NaC6 [P6_3/mmc]
functional: DFT (r2SCAN)
mass density: 2.16 g/cm^3
signed distance to the hull of all other phases (positive above): 14 meV atom⁻¹
atomisation energy per atom: 6.67 eV/atom
total DOS at the Fermi energy: 0.23 per eV per atom

ordered Sc0.5Al0.5N [R-3m], +1.6% biaxial strain in the (0001) plane
functional: hybrid DFT (HSE06)
calculated minimum direct energy gap: 3.912 eV

Ru2Ti3 [I4/mmm]
functional: DFT (r2SCAN)
E_form: -0.70 eV/atom

HfTiNbN3 [I4mm]
functional: vdW-DF-cx
remark: doubtful: it includes the strain energy of another functional's geometry
E_form: -1.91 eV/atom